Q: What does SevenNet-l3i5 (machine-learned potential) give for tetragonal BrClTi (space group P4/nmm)?
A: The unit cell volume (Z = 2) is 139.1 Å³.

Task: estimate the r²SCAN result for monoclinic Ga7Ti3 (space group C2/m).
Answer: conventional cell volume (Z = 2) 308.2 Å³

Task: estimate the r²SCAN result for trigonal Ag2NaSe2Tl (space group P-3m1).
Answer: unit-cell volume 145.9 Å³, number of formula units Z 1 and volume per atom 24.32 Å³

Q: What does r²SCAN give for trigonal Bi2Cd2Sr (space group P-3m1)?
A: The volume of the conventional unit cell is 163.6 Å³ and the number of atoms in the cell is 5.